Computed values

With OFR2, we obtain for B2 RuGa in Pm-3m a cell volume of 26.78 Å³, a number of formula units Z of 1 and a volume per atom of 13.39 Å³.
With MACE-MPA-0 (machine-learned potential), we obtain for K2ReF4Cl2 in P4/mmm a volume of the unit cell (9 atoms) of 189.1 Å³.
Calculations on MoPd4 in I4/m with r2SCAN yield a cell volume V of 148.7 Å³ and a number of formula units Z of 2.
Calculations on K3Na3VI8 in R-3m with r2SCAN+U+rVV10 yield a unit cell volume (hexagonal axes) of 1737 Å³, a number of atoms in the cell of 45 and a volume per atom of 38.59 Å³.
With PBEsol, we obtain for PdAuAl2 in C2/m a unit cell volume of 252.4 Å³ and a number of atoms in the cell of 16.
Calculations on Ti4BeN2 in Cmcm with PBEsol yield a unit cell volume (28 atoms) of 318.1 Å³ and a volume per atom of 11.36 Å³.
With PBEsol, we obtain for Nb2Co in I4/mcm a volume of the unit cell of 180.3 Å³ and a number of formula units Z of 4.
Calculations on K3Zn2HF6 in I4/mmm with r2SCAN yield a volume of the conventional unit cell of 341.3 Å³ and a number of atoms in the cell of 24.
With r2SCAN, we obtain for TlCrGeS4 in P2/m a volume of the unit cell of 162.8 Å³ and a number of formula units Z of 1.
Calculations on CoIn2Te4 in P3m1 with r2SCAN+rVV10 yield a unit-cell volume of 222.1 Å³, a number of atoms in the cell of 7 and a volume per atom of 31.73 Å³.
With PBEsol, we obtain for ScNbMn4 in P4/mmm a volume of the conventional unit cell (Z = 1) of 79.19 Å³ and a volume per atom of 13.20 Å³.
With r2SCAN+U, we obtain for FePO4 in Cc a unit cell volume (48 atoms) of 802.1 Å³.